At the r²SCAN+rVV10 with HSE06 band edges level, Te (101̄0)/RuSb₂ (010), fit 2 shows a VBO (Te relative to RuSb₂) of 0.289 eV and a CBO (Te relative to RuSb₂) of 0.179 eV.